We ran CHGNet 0.3.0 (machine-learned potential) on BaPd2Sb2 [P4/mmm] and found that its unit-cell volume is 132.1 Å³, its number of formula units Z is 1 and its volume per atom is 26.42 Å³.
We ran GGA-PBEsol on Al1 Au2 Cu1 Te4 [P1, no. 1] and found that its unit-cell volume (16 atoms) is 451.6 Å³.
When Eu1 Ge2 [P6/mmm, no. 191] is calculated with DFT-LDA, the unit-cell volume is 63.87 Å³ and the number of atoms in the cell is 3.
We ran PET-OMat-S (machine-learned potential) on Au4 Ba1 Sn1 [F-43m, no. 216] and found that its unit-cell volume is 559.4 Å³ and its number of atoms in the cell is 24.
We ran GGA-PBEsol on HfSe [P-6m2] and found that its unit-cell volume is 37.49 Å³, its number of atoms in the cell is 2 and its volume per atom is 18.75 Å³.
When HgAl2S4 [I-4] is calculated with r²SCAN, the unit-cell volume (Z = 2) is 318.3 Å³.
When B2 Ce3 N4 [Immm, no. 71] is calculated with r²SCAN, the unit-cell volume (18 atoms) is 233.5 Å³.
When Cr3Cu [Cmmm] is calculated with r²SCAN, the unit-cell volume (8 atoms) is 91.07 Å³ and the volume per atom is 11.38 Å³.
We ran rigid-ion Morse (force field) on O6 Si2 Zr1 [C2/c, no. 15] and found that its unit-cell volume (36 atoms) is 454.2 Å³.
We ran r²SCAN on orthorhombic Y2W3O12 and found that its unit-cell volume is 1435 Å³ and its number of formula units Z is 4.
We ran HSE on Al1 K1 Te2 [C2/c, no. 15] and found that its unit-cell volume is 605.2 Å³ and its number of formula units Z is 4.
When Co2 Ni1 Ru2 Si10 [C2/m, no. 12] is calculated with PET-OMat-S (machine-learned potential), the unit-cell volume (30 atoms) is 412.3 Å³.
We ran PET-OMat-S (machine-learned potential) on HfTa2Fe [P4/mmm] and found that its unit-cell volume (Z = 1) is 68.71 Å³.
We ran MS-B86bl on Ga1 In1 Sb2 [P3m1, no. 156] and found that its unit-cell volume is 130.1 Å³, its number of formula units Z is 1 and its volume per atom is 32.53 Å³.
We ran PBE+D3(BJ) on Hg2AsBr [R-3m] and found that its unit-cell volume (hexagonal axes, Z = 3) is 304.6 Å³.
When Al1 Mo5 [C2/m, no. 12] is calculated with OFR2, the unit-cell volume (Z = 2) is 183.4 Å³.
When In1 Mg1 Pt2 [P4/mmm, no. 123] is calculated with PET-MAD-S 1.6 (machine-learned potential), the unit-cell volume is 66.13 Å³ and the number of atoms in the cell is 4.
When Ge1 Si3 [P3m1, no. 156] is calculated with GGA-PBE, the unit-cell volume is 85.01 Å³ and the number of formula units Z is 1.
When Na2 O4 P1 Tl1 [I-42m, no. 121] is calculated with HSE, the unit-cell volume is 236.5 Å³ and the number of formula units Z is 2.
We ran r²SCAN on C4 N3 Na1 [P-1, no. 2] and found that its unit-cell volume is 247.8 Å³ and its number of formula units Z is 2.
We ran B3LYP on claudetite (As2O3) [P21/c] (remark: it relaxed far from the starting structure) and found that its unit-cell volume is 522.2 Å³ and its number of atoms in the cell is 20.
We ran r²SCAN on Gd1 Ge1 Ir1 [Pnma, no. 62] and found that its unit-cell volume is 228.5 Å³ and its number of formula units Z is 4.
We ran r²SCAN+U+rVV10 on Cr2 Cs3 I9 [P6_3/mmc, no. 194] and found that its unit-cell volume (28 atoms) is 1125 Å³.
We ran r²SCAN on Au1 Pb1 Pd1 [Pnma, no. 62] and found that its unit-cell volume (12 atoms) is 236.9 Å³.
When perovskite KCoF3 is calculated with r²SCAN+U, the unit-cell volume (5 atoms) is 67.15 Å³.
When Cu1 O2 Sn1 [P4mm, no. 99] is calculated with PBE+D3(BJ), the unit-cell volume (4 atoms) is 60.20 Å³ and the volume per atom is 15.05 Å³.
We ran GGA-PBEsol on Co8 Ge3 Si1 [Pmm2, no. 25] and found that its unit-cell volume is 130.8 Å³, its number of formula units Z is 1 and its volume per atom is 10.90 Å³.
We ran r²SCAN on Mg3PN [P4/mbm] and found that its unit-cell volume is 143.6 Å³ and its number of atoms in the cell is 10.
When Hf2Rh5GaB2 [P4/mbm] is calculated with r²SCAN, the unit-cell volume is 266.4 Å³ and the number of formula units Z is 2.
We ran PET-OMAD-S (machine-learned potential) on ordered In0.5Al0.25Ga0.25S [P1, no. 1] and found that its unit-cell volume (8 atoms) is 188.5 Å³.
When Ga1 Ir2 Mn1 [P4/mmm, no. 123] is calculated with r²SCAN, the unit-cell volume (4 atoms) is 55.47 Å³.
When Cu2 Ge1 Se3 [P31m, no. 157] is calculated with r²SCAN, the unit-cell volume is 261.8 Å³ and the number of atoms in the cell is 12.